Simulation summary

- AgAsS [Pnma, No. 62]: r2SCAN+rVV10 conventional cell volume (12 atoms) 275.6 Å³, volume per atom 22.97 Å³
- LiPdSn$_{2}$Bi$_{2}$ [F222, No. 22]: DFT (PBE) conventional cell volume (Z = 4) 569.0 Å³
- Li$_{2}$Al$_{2}$SeTe$_{3}$ [P3m1, No. 156]: r2SCAN+rVV10 conventional cell volume 223.2 Å³, number of atoms in the cell 8, volume per atom 27.90 Å³
- Na$_{2}$CoF$_{6}$ [P4$_{2}$/mnm, No. 136]: r2SCAN+U conventional cell volume 230.0 Å³, number of atoms in the cell 18
- CdZn2PSb [P4mm]: DFT (PBE) conventional cell volume 117.9 Å³, number of atoms in the cell 5
- wurtzite BeO [P63mc]: DFT (PBEsol) conventional cell volume 27.56 Å³, number of atoms in the cell 4, volume per atom 6.889 Å³
- CsSm$_{5}$Te$_{8}$ [C2/m, No. 12]: r2SCAN+rVV10 conventional cell volume 1083 Å³, number of formula units Z 2
- MnNi$_{3}$Al$_{4}$ [P4/mmm, No. 123]: DFT (r2SCAN) conventional cell volume 97.92 Å³, number of formula units Z 1